Computed values

According to r2SCAN+rVV10, AuSeBr [No. 62] has a band gap pressure coefficient of -59.9 meV/GPa, a computed V(dE_g/dV) of 1.79 eV, a computed dE_g^dir/d ln V of -0.42 eV and a bulk modulus of 29.9 GPa.
At the r2SCAN+U level, nickel niobate (NiNb2O6) [No. 12] shows a band gap pressure coefficient of -13.3 meV/GPa, a computed V(dE_g/dV) of 2.41 eV, a computed dE_g^dir/d ln V of 1.19 eV, a d ln M/d ln V of 0.09 and a bulk modulus of 180 GPa.
According to r2SCAN meta-GGA, Al2SiSe [No. 122] has a band gap pressure coefficient of -27.2 meV/GPa, a computed V(dE_g/dV) of 1.78 eV, a computed dE_g^dir/d ln V of 1.44 eV and a bulk modulus of 65.6 GPa.
According to r2SCAN+rVV10, SbNS [No. 14] has a band gap pressure coefficient of -297 meV/GPa, a computed V(dE_g/dV) of 1.91 eV, a computed dE_g^dir/d ln V of -0.96 eV and a bulk modulus of 6.4 GPa.
According to r2SCAN meta-GGA, Y2MgIrO6 [No. 14] has a band gap pressure coefficient of -3.9 meV/GPa, a computed V(dE_g/dV) of 0.70 eV, a computed dE_g^dir/d ln V of 0.55 eV, a d ln M/d ln V of 0.26 and a bulk modulus of 179 GPa.
According to r2SCAN+rVV10, Ba3Sr3Sb2N2 [No. 194] has a band gap pressure coefficient of -50.3 meV/GPa, a computed V(dE_g/dV) of 2.07 eV, a computed dE_g^dir/d ln V of 2.07 eV and a bulk modulus of 41.2 GPa.
At the r2SCAN+rVV10 level, C14H30N4O10 [No. 2] shows a band gap pressure coefficient of -21.2 meV/GPa, a computed V(dE_g/dV) of 0.37 eV, a computed dE_g^dir/d ln V of 0.30 eV and a bulk modulus of 17.4 GPa.
At the r2SCAN meta-GGA level, cubic Rb2KGaF6 shows a band gap pressure coefficient of 135 meV/GPa, a computed V(dE_g/dV) of -5.88 eV, a computed dE_g^dir/d ln V of -5.88 eV and a bulk modulus of 43.5 GPa.
According to r2SCAN meta-GGA, KSrScSi2O7 [No. 14] has a band gap pressure coefficient of 52.9 meV/GPa, a computed V(dE_g/dV) of -5.14 eV, a computed dE_g^dir/d ln V of -5.14 eV and a bulk modulus of 97.2 GPa.
At the r2SCAN meta-GGA level, Sc4OsCl4 [No. 15] shows a band gap pressure coefficient of -12.9 meV/GPa, a computed V(dE_g/dV) of 0.68 eV, a computed dE_g^dir/d ln V of 0.83 eV and a bulk modulus of 52.9 GPa.
At the r2SCAN meta-GGA level, CaMg2(SO4)3 [No. 176] shows a band gap pressure coefficient of 144 meV/GPa, a computed V(dE_g/dV) of -4.57 eV and a bulk modulus of 31.6 GPa.
At the r2SCAN+rVV10 level, Sr5Sb2OS [No. 123] shows a band gap pressure coefficient of -42.0 meV/GPa, a computed V(dE_g/dV) of 1.95 eV, a computed dE_g^dir/d ln V of 1.95 eV and a bulk modulus of 46.3 GPa.